MgSnBi2 [R3m] was studied in PET-OMat-S (machine-learned potential), where its volume of the unit cell (hexagonal axes, Z = 3) equals 404.6 Å³ and its volume per atom equals 33.72 Å³.
Within Stillinger-Weber (force field), Zn4SSeTe2 [P3m1] is found to have a unit-cell volume of 199.4 Å³ and a number of atoms in the cell of 8.
Within PBE+U, EuOs2B2 [Fddd] is found to have a unit cell volume (Z = 8) of 616.8 Å³.
Within DFT (LDA), Al2B [P-3m1] is found to have a unit cell volume of 74.22 Å³ and a number of atoms in the cell of 6.
Within DFT (LDA), Au2Sn3Pb [Pn-3m] is found to have a conventional cell volume of 299.3 Å³, a number of formula units Z of 2 and a volume per atom of 24.94 Å³.
Within HSE06+D3, TlSbSe2 [P21/m] is found to have a cell volume (Z = 2) of 211.3 Å³.
CsIn3O5 [Pnma] was studied in DFT (r2SCAN), where its volume of the unit cell equals 564.8 Å³, its number of atoms in the cell equals 36 and its volume per atom equals 15.69 Å³.
high-temperature Ru2Ge3 was studied in rVV10, where its cell volume V (Z = 4) equals 322.6 Å³.
BaCa3Te4 [Cmmm] was studied in DFT (PBEsol), where its cell volume V equals 542.6 Å³, its number of atoms in the cell equals 16 and its volume per atom equals 33.91 Å³.
Within r2SCAN+U, CaNi(TeO3)2 [P-1] is found to have a conventional cell volume (Z = 2) of 316.2 Å³ and a volume per atom of 15.81 Å³.
BN (boron nitride) [F-43m] was studied in DFT (PBEsol), where its volume of the unit cell (Z = 4) equals 46.94 Å³ and its volume per atom equals 5.868 Å³.
Within DFT (PBEsol), LiCuI2 [P4/mmm] is found to have a volume of the unit cell (Z = 1) of 93.25 Å³ and a volume per atom of 23.31 Å³.